With G₀W₀@r²SCAN, we obtain for hematite (Fe2O3) (start: r²SCAN) a r2SCAN+G0W0 band gap of 2.35 eV, a smallest same-spin direct gap from G0W0 on top of r²SCAN of 2.36 eV, a splitting between majority- and minority-spin conduction band minima in r²SCAN-based G0W0 of 0.00 eV and an energy separation between the spin-up and spin-down valence band maxima in single-shot GW starting from r2SCAN of 0.00 eV. In experiments on it, the band gap is 2.2 eV (hematite).